r2SCAN gives Ba2Ta15O32 in R-3, #148 (at T = 600 K) a cubic forces at classical thermal displacements percent of harmonic of 21, a four phonon percent of heat carrying phonons scattering of 11 and a tunnelling percent of conductivity of 40.

r2SCAN predicts that CoRh2Ir in I4/mmm, #139 has a largest spin moment within a sphere of 2.11 μB.

r2SCAN gives Sc at infinite dilution in CoCu2Al7 in P4/mnc, #128 (remark: it replaces Al; with a chemical potential of -0.07 eV for the replaced atom) a heat of solution from its element of -0.54 eV.

r2SCAN predicts that Hf5Si3N in P63/mcm, #193 has a shear modulus of 121 GPa and a Young's modulus of 295 GPa.

PBEsol gives LaNi2In in R-3m, #166 a volume of 19.4 Å³ per atom.

WC predicts that ScAlF6 in R-3, #148 (remark: doubtful: it includes the strain energy of another functional's geometry) has an energy of formation of -3.77 eV per atom.

r2SCAN+rVV10 gives C10H8CoN2O6V2 in P-1, #2 a mean Bader charge (N) of -1.33 e, a mean Bader charge (H) of 0.10 e, a mean Bader charge (Co) of 1.44 e, a mean Bader charge (V) of 2.25 e, a mean Bader charge (C) of 0.21 e and a mean Bader charge (O) of -1.02 e.

r2SCAN+rVV10 and r2SCAN predicts that Ag2GeSe2S in Cmc21, #36 has a strongest Raman line of 249 cm-1, a strongest Raman line percent of area of 55, a strongest Raman line efficiency of 22000 ×10⁻⁹ per cm per sr, a total Raman efficiency of 39000 ×10⁻⁹ per cm per sr and a mean electronic permittivity of 8.58.

r2SCAN + spin-orbit coupling predicts that Ni3Pd3Pt in R-3 has an orbital moments (spins along c, Ni) of 0.056 μB, an orbital moments (spins along c, Pt) of 0.120 μB, an orbital moments (spins along a, Ni) of 0.048 μB and an orbital moments (spins along a, Pt) of 0.109 μB.

r2SCAN predicts that BaNi2Si2 in Cmcm, #63 has a rms displacement at 298 K (Ba, a) of 0.137 Å, a rms displacement at 298 K (Ba, b) of 0.091 Å, a rms displacement at 298 K (Ba, c) of 0.090 Å, a rms displacement at 298 K (Ni, a) of 0.070 Å, a rms displacement at 298 K (Ni, b) of 0.075 Å and a rms displacement at 298 K (Ni, c) of 0.103 Å.

EAM (force field) gives Ta2WFe in P4/mmm, #123 a shear modulus (Hill average) of 76.48 GPa, a Young's modulus (Hill average) of 201.6 GPa, an elastic constant C11 of 246.8 GPa, an elastic constant C12 of 153.8 GPa, an elastic constant C13 of 146.7 GPa and an elastic constant C33 of 270.4 GPa.

r2SCAN gives CaLaIn2 in P4/mmm, #123 a width of hyperbolic range of 0.00 eV and a mean interband ε2 from 800 to 2500 nm of 24.

r2SCAN gives the Cr3Si-type Nb3Si(211) surface (terminated by Nb over NbSi) an outer atoms move out from slab middle (Nb) of -0.21 Å.

r2SCAN gives the (100) surface of LaAuO3 in P21/m (11.4 Å film) a surface ionization energy of 4.39 eV.

r2SCAN predicts that NiPd4ZnGa2 in P4/mmm has a calculated band gap of 0.00 eV.

r2SCAN+SOC predicts that YAuSi in P-6m2, #187 has an energy of formation of -0.96 eV per atom.